According to DFT-r2SCAN, the Y-Fe-In compound Y3Fe2In in P4/mmm (remark: doubtful: it relaxed to a cell whose proportions differ from the given one's by over 8%) has a conventional cell volume of 138.8 Å³ and a number of formula units Z of 1. According to r2SCAN+U, KCrF6 in R-3 has a conventional cell volume (hexagonal axes, 24 atoms) of 329.8 Å³. According to DFT-r2SCAN, Gd2BiO2 (gadolinium bismuth oxide) in I4/mmm has a conventional cell volume (Z = 2) of 208.4 Å³ and a volume per atom of 20.84 Å³. At the DFT-r2SCAN level, the In-Cu-Ga compound InCu2Ga in P4/mmm shows a conventional cell volume of 61.06 Å³, a number of formula units Z of 1 and a volume per atom of 15.26 Å³. According to SevenNet-l3i5 (machine-learned potential), SrCaO2 in R-3m has a conventional cell volume (hexagonal axes, 12 atoms) of 190.5 Å³ and a volume per atom of 15.88 Å³. According to DFT-r2SCAN, MnFe3 in P4/mmm has a conventional cell volume of 48.56 Å³ and a number of formula units Z of 1. According to DFT-PBEsol, CoRhAl3 in P3m1 has a conventional cell volume of 71.40 Å³ and a number of atoms in the cell of 5. At the DFT-HSE06 level, Cr4Zn2CAs in P-3m1 (remark: doubtful: the cell isn't fully relaxed) shows a conventional cell volume of 114.7 Å³, a number of formula units Z of 1 and a volume per atom of 14.34 Å³.